First-principles data

Compound, Space group, Method, Electronic contribution to the dielectric constant from r2SCAN
sulvanite Cu3NbTe4, P-43m, r²SCAN, 9.40